crystal  functional  remark  κ_min (Cahill-Pohl, 300 K) [W/m·K]  Cahill minimum lattice thermal conductivity κ_min at high temperature [W/m·K]  longitudinal sound velocity [km s⁻¹]  shear wave speed [km s⁻¹]
amorphous HfTaOx (Hf:Ta = 51:49)  r2SCAN+rVV10  a learned potential made the glass  0.84  0.92  4.41  2.31
amorphous HfTaAlZrOx (Hf:Ta:Al:Zr = 37:31:25:7)  r2SCAN+rVV10  a learned potential made the glass  0.91  1.0  4.81  2.55